TaNiGe (space group #189) by PET-OMat-S (machine-learned potential) → cell volume V 129.7 Å³, number of formula units Z 3, volume per atom 14.41 Å³
BaAuTiTaO6 (space group #216) by HSE06 → cell volume V 500.8 Å³, number of atoms in the cell 40